Task: estimate the r2SCAN meta-GGA result for Sr2Pd6InSb (C2/m).
Answer: lightness (L*) 78, CIELAB a* 0.00, colour coordinate b* 0.00 and chroma C* 1

Task: estimate the r2SCAN meta-GGA result for TiNbSn₄ (I4/mcm, no. 140).
Answer: ratio of absorption cross-section to particle volume for a small sphere suspended in water at wavelengths of 400 to 700 nm 12 μm²/μm³ and ratio of absorption cross-section to particle volume for a small sphere suspended in water at wavelengths of 700 to 1350 nm 5.3 μm²/μm³

Q: What does r²SCAN+U give for Cu₂MgMn₃O₈ (P4₃32, no. 212)?
A: The effective DOS N_v (T = 300 K) is 1.8e+20 cm⁻³, the energy separation to the next valence band of the same spin is 0.00 eV and the energy spacing ΔE between the α- and β-spin valence-band tops is 0.47 eV.

Q: What does HSE06 hybrid DFT give for Li₂NdCuOSeS (P4/nmm, no. 129) (remark: 4f levels left out)?
A: The calculated smallest valence-to-conduction band separation at the same k-point is 2.70 eV.